First-principles data

Q: What does DFT-PBEsol give for C15 ZrZn2 in Fd-3m (-3% uniaxial strain along [001], other dimensions held)?
A: The mean distance to the nearest neighbour is 2.671 Å, the shortest distance from Zn to its first shell of neighbours is 2.535 Å and the longest distance from Zn to its first shell of neighbours is 2.573 Å.

Q: What does DFT-PBEsol give for α-Hf (sheared by +3% between the [0001] and [11-20] axes)?
A: The mean distance to the nearest neighbour is 3.056 Å, the shortest distance from Hf to its first shell of neighbours is 3.056 Å and the longest distance from Hf to its first shell of neighbours is 3.160 Å.

Task: estimate the DFT-PBEsol result for niobium ruthenium nickel silicide (NbRuNiSi2) in I-4m2 (lattice parameters set to ZrRuNiSi2 values).
Answer: mean distance to the nearest neighbour 2.435 Å and mean distance from the Nb site to its 16 nearest neighbours 3.023 Å

Q: What does DFT-PBEsol give for the (001) surface of Pb2P2S7 in C2 (14.6 Å film)?
A: The mean distance to the nearest neighbour is 2.175 Å, the distance between the film's outermost nuclei is 13.51 Å and the shortest distance between two atoms is 1.979 Å.

Q: What does DFT-PBEsol give for the (11-20) surface of ZrWC2 in P-6m2 (7.7 Å film)?
A: The mean distance to the nearest neighbour is 2.124 Å, the distance between the film's outermost nuclei is 6.403 Å and the shortest distance between two atoms is 2.021 Å.

Q: What does DFT-PBEsol give for ordered Sc0.5Ga0.5N in P-4m2 (lattice parameters set to InGaN2 values)?
A: The mean distance to the nearest neighbour is 2.041 Å and the mean distance from the Sc site to its 4 nearest neighbours is 2.104 Å.

Q: What does DFT-PBEsol give for ordered In0.5Ga0.5Te(11-20) surface in R-3m (6.3 Å thick film)?
A: The mean distance to the nearest neighbour is 2.801 Å, the distance between the film's outermost nuclei is 5.338 Å and the shortest distance between two atoms is 2.541 Å.

Task: estimate the DFT-PBEsol result for TaNbN2 in P-6m2 (on the lattice of TaNbC2).
Answer: mean distance to the nearest neighbour 2.253 Å and mean distance from the N site to its 6 nearest neighbours 2.257 Å